DFT results

| Formula | Theory | Remark | Refractive index at 633 nm |
|---|---|---|---|
| a-Si0.134B0.866:H (33 at.% H, density 1.526 g/cm³) | r2SCAN with HSE06's shift | a learned potential made the glass; this method failed a lab check: refractive index | 2.565 |
| a-Si-N-C-O (23 at.% N, 11 at.% C and 5 at.% O, balance Si, density 2.734 g/cm³) | r2SCAN with HSE06's shift | a learned potential made the glass; this method failed a lab check: refractive index | 2.875 |
| amorphous zinc gallium indium tin oxide (Ga/(Zn+Ga+In+Sn) = 0.14, In/(Zn+Ga+In+Sn) = 0.07, Sn/(Zn+Ga+In+Sn) = 0.06) | r2SCAN with HSE06's shift | a learned potential made the glass | 2.055 |
| amorphous zinc silicon oxide (Si/(Zn+Si) = 0.29) | r2SCAN with HSE06's shift | a learned potential made the glass | 1.791 |